Nb₃Ba₂KO₁₀ (space group Amm2) | hybrid DFT (HSE06) | computed lowest direct bandgap: 2.63 eV
Fe₃O₄ (ferrosoferric oxide) (space group C2/m) | r²SCAN+U | computed lowest direct bandgap: 0.88 eV
LaOF (space group P4/nmm) | hybrid DFT (HSE06) | computed lowest direct bandgap: 3.80 eV
YKRb₂F₆ (space group R3) | hybrid DFT (HSE06) | computed lowest direct bandgap: 8.38 eV
AsSBr (space group P21/c) | hybrid DFT (HSE06) | computed lowest direct bandgap: 2.99 eV
BrCl (space group Cmcm) | vdW-DF2 | computed lowest direct bandgap: 1.43 eV
AlZnKN₂ (space group P3m1) | DFT (r2SCAN) | computed lowest direct bandgap: 1.11 eV
PtCaTeO₆ (space group P312) | r²SCAN+rVV10 | computed lowest direct bandgap: 2.91 eV
BaCoN (space group P63/mmc) | hybrid DFT (HSE06) | computed lowest direct bandgap: 2.39 eV
Cu2WSe4 (space group I-42m) | HSE06+D3 | computed lowest direct bandgap: 2.10 eV | crystallographic density Dx: 6.68 g/cc
AgSbSe₂ (silver antimony diselenide) (space group R3̄m) | hybrid DFT (HSE06) | computed lowest direct bandgap: 0.93 eV
BaCa2F6 (space group Immm) | hybrid DFT (HSE06) | computed lowest direct bandgap: 8.95 eV | crystallographic density Dx: 3.91 g/cc | decomposition energy (negative if stable): 51 meV atom⁻¹
Rh2O3(II)-type iron sesquioxide (space group Pbcn) | hybrid DFT (HSE06) | computed lowest direct bandgap: 3.17 eV | crystallographic density Dx: 5.43 g/cc | decomposition energy (negative if stable): 66 meV atom⁻¹ [measured: Fe2O3 (corundum, R-3c): smallest direct gap 2.58 eV (photoelectrochemical spectral response); Fe2O3 (hexagonal, R-3c): density 5.25 g/cm³ (298 K)]
K₃AuN₆ (space group P3̄m1) | hybrid DFT (HSE06) | computed lowest direct bandgap: 3.02 eV
MgLiBN₂ (space group I4̄m2) | r²SCANh | computed lowest direct bandgap: 4.57 eV | crystallographic density Dx: 1.86 g/cc | decomposition energy (negative if stable): -16 meV atom⁻¹ [measured: MgLiBN2 (tetragonal): density 1.81 g/cm³ (X-ray density)]
CdMgLi₂Sb₂ (space group P4̄m2) | hybrid DFT (HSE06) | computed lowest direct bandgap: 1.59 eV | crystallographic density Dx: 4.44 g/cc